Calculated properties

Crystal & Space group & System & Theory & Remark & Result & experiment \\
\hline
SrGaO(BO3) & Pbam, #55 & - & r2SCAN meta-GGA & - & electrons per atom (filled shells, Ga 4s) 0.5; band centre from the valence band top (filled shells, Ga 4s) -5.53 eV; electrons per atom (filled shells, Ga 4p) 0.8; band centre from the valence band top (filled shells, Ga 4p) -3.30 eV; electrons per atom (filled shells, B 2p) 1.0; band centre from the valence band top (filled shells, B 2p) -3.69 eV & - \\
L12 HoAl3 & - & - & r2SCAN meta-GGA & - & field gradient Vzz (Ho) 0.00 ×10²¹ V/m²; field gradient Vzz (Al) 2.11 ×10²¹ V/m²; field gradient's asymmetry (Al) 0.00; quadrupole coupling size (Al) 7.47 MHz; highest NQR line (Al) 2.24 MHz & - \\
Sn5SbTe4 & I4/m, #87 & - & r²SCAN+rVV10 & - & states at the Fermi level per eV per atom of its element (Sn 5s) 0.15; states at the Fermi level per eV per atom of its element (Sn 5p) 0.16; states at the Fermi level per eV per atom of its element (Sb 5s) 0.034; states at the Fermi level per eV per atom of its element (Sb 5p) 0.67; states at the Fermi level per eV per atom of its element (Te 5s) 0.017; states at the Fermi level per eV per atom of its element (Te 5p) 0.29 & - \\
AgGaGeSe4 & I-4, #82 & - & r2SCAN meta-GGA & - & refractive indices for light polarised (across c) 2.684; refractive indices for light polarised (along c) 2.707 & - \\
BeMn3Te4 & P-4m2, #115 & - & PBEsol+SOC & not the ground state & density of states within about 0.2 eV of the Fermi level 0.347 states/eV per atom; largest spin moment on one atom 4.311 μB; largest orbital moment on one atom, in size 0.025 μB & - \\
CrSeS & P21/m & - & r²SCAN+rVV10 & - & volume 18.8 Å³ per atom & - \\
Pd5AgSe & P4/mmm, #123 & - & DFT (PBEsol) & - & calculated band gap 0.00 eV & - \\
Zr2Se & P4/nmm, #129 & - & r2SCAN meta-GGA & - & net magnetic moment 0.13 μB per atom & - \\
Ca5CdO6 & C2/m, #12 & - & r2SCAN meta-GGA & - & energy above hull 0.0 meV/atom; cohesive energy 5.28 eV/atom; density 4.16 g/cm³ & - \\
V4C2Si & Cmcm, #63 & neutral vanadium-site vacancy (3-fold site), 42-atom simulation cell & SOGGA & - & density of states within about 0.4 eV of the Fermi level 0.597 states/eV per atom & - \\
BiCu(PO4)2 & P2_1/m, #11 & - & r2SCAN meta-GGA & - & net magnetic moment 0.00 μB per atom & - \\
K7ZrP4 & Pmn2_1, #31 & - & r²SCAN+rVV10 & - & magnetisation 0.032 T; spin polarisation at Fermi level -100 % & - \\
TlCeIn2I6 & R3 & - & r²SCAN+U shifted to the HSE06 gap & - & refractive index at 589 nm (across c) 2.13; refractive index at 589 nm (along c) 2.09 & - \\
Co4Ga3Al & R-3m, #166 & - & DFT-LDA & - & calculated band gap 0.00 eV & - \\
Cu2InAlSe4 & I-4, #82 & - & HSE06 hybrid DFT & - & calculated least direct gap 1.51 eV; calculated band gap with spin-orbit coupling 1.43 eV & - \\
thorium dioxide & Fm-3m, #225 & - & rev-vdW-DF2 & - & bulk modulus 195 GPa & bulk modulus = 193 GPa (fluorite, single crystal, from stiffness constants) \\
KSbO2 & C2/c, #15 & - & r2SCAN meta-GGA & - & mean Bader charge (K) 0.85 e; mean Bader charge (Sb) 1.81 e; mean Bader charge (O) -1.33 e & - \\
Rh (111)/polar orthorhombic hafnia-structured ZrO2 (100) interface & - & - & r²SCAN+rVV10 & this method failed a lab check: a work of adhesion's change between two substrates & work of separation 1.49 J/m²; work of adhesion (at most twice the metal's surface energy) 1.49 J/m²; contact angle 116 degrees & - \\
Ag3TeS & P-1, #2 & - & r2SCAN meta-GGA & - & elastic constant (C44) 8.2 GPa; elastic constant (C55) 11.9 GPa; elastic constant (C66) 8.5 GPa; elastic constant (C14) -1.4 GPa; elastic constant (C15) 0.6 GPa; elastic constant (C16) 7.3 GPa & - \\
UOs2 & P6_3/mmc, #194 & - & r2SCAN meta-GGA & - & bulk modulus 229 GPa & - \\
Ti5TaIn2 & I4/mmm, #139 & - & r2SCAN meta-GGA & - & field gradient Vzz (Ta) 28.5 ×10²¹ V/m²; field gradient's asymmetry (Ta) 0.00; quadrupole coupling size (Ta) 2182 MHz; highest NQR line (Ta) 468 MHz; field gradient Vzz (In) -8.20 ×10²¹ V/m²; field gradient's asymmetry (In) 0.00 & - \\
Cu2CdGeTe3S & Cm, #8 & holes & HSE06 + spin-orbit coupling & - & Seebeck coefficient at 900 K (doping 1e+18 per cm³) 263 μV/K; Seebeck coefficient at 900 K (doping 1e+19 per cm³) 402 μV/K; Seebeck coefficient at 900 K (doping 1e+20 per cm³) 233 μV/K; Seebeck coefficient at 900 K (doping 1e+21 per cm³) 111 μV/K & - \\
SrMgPd2Ga & I-4m2 & - & DFT (PBEsol) & without LO-TO splitting & highest zone-center phonon frequency 267 cm⁻¹ & - \\
La3Rh7P2 & Cmmm, #65 & - & r2SCAN meta-GGA & - & permittivity at 633 nm (ε1) 0.19; permittivity at 633 nm (ε2) 27 & - \\